Compound	Space group	Case	Functional	Theoretical smallest direct gap [eV]	measured
PtSnS4	P-3m1, No. 164	+2.25% isotropic strain within the (0001) plane	GW (G₀W₀@PBE)	1.646	-
B3P2As	I-4m2, No. 119	+1% uniaxial deformation along [100], cell otherwise fixed	GFN1-xTB (tight binding)	1.926	-
zinc-blende GaAs	F-43m	+1.5% biaxial strain in the (111) plane	GW (G₀W₀@PBE)	0.627	unstrained GaAs (sphalerite, F-43m): band gap 1.43 eV (at Γ)
zinc-blende AlAs	F-43m	-2% biaxial strain in the (111) plane	GW (G₀W₀@PBEsol)	2.989	unstrained AlAs (F-43m): smallest direct gap 3.02 eV (300 K)